Compound  Space group  Functional  DOS at the Fermi level [per eV per atom]
K<sub>3</sub>PuZr<sub>2</sub>Te<sub>6</sub>  C2/m  r2SCAN+rVV10  0.34
TiZnAl<sub>2</sub>  P4/mmm  DFT-r2SCAN  0.30
ZrPd<sub>8</sub>Ga<sub>2</sub>  C2/m  DFT-r2SCAN  0.45
Co<sub>3</sub>Ir<sub>2</sub>  P2/c  DFT-r2SCAN  0.86
TaVRu  I4mm  DFT-r2SCAN  0.63
InHfS<sub>2</sub>  R3m  DFT-r2SCAN  0.42
Cr<sub>2</sub>MnNi<sub>9</sub>  P4/mmm  DFT-r2SCAN  1.04
PdAg4Au2  Cmmm  DFT-r2SCAN  0.27
CaAu<sub>2</sub>Ga  P6<sub>3</sub>/mmc  DFT-r2SCAN  0.36
La<sub>2</sub>CoCu<sub>3</sub>As<sub>4</sub>  P-4m2  DFT-r2SCAN  0.36
Y<sub>5</sub>S<sub>7</sub>  C2/m  DFT-r2SCAN  0.12
Fe<sub>3</sub>CoPt<sub>6</sub>  P2<sub>1</sub>/m  DFT-r2SCAN  0.51
ZrNi<sub>2</sub>Ir  Pmmn  DFT-r2SCAN  0.66
Mg<sub>4</sub>Al<sub>3</sub>  P6/mmm  DFT-r2SCAN  0.43
MgMn<sub>4</sub>Rh<sub>5</sub>  P4/mmm  DFT-r2SCAN  0.71
SbP<sub>2</sub>  C2/m  r2SCAN+rVV10  0.091
SrLa2Ga4  Immm  DFT-r2SCAN  0.51
Sr<sub>2</sub>LaPt<sub>9</sub>  R-3m  DFT-r2SCAN  0.61
La<sub>4</sub>IrAsSe<sub>2</sub>  P2/m  r2SCAN+rVV10  0.77
Mo3Rh5  Amm2  DFT-r2SCAN  0.82
SrLaCuGe3  Fmmm  DFT-r2SCAN  0.44
Sr<sub>3</sub>Ag<sub>2</sub>Zn<sub>2</sub>  C2/m  DFT-r2SCAN  0.65
NiPdSi<sub>2</sub>  P2<sub>1</sub>/m  DFT-r2SCAN  0.32
Ti<sub>7</sub>P<sub>2</sub>S<sub>2</sub>  Imm2  DFT-r2SCAN  0.54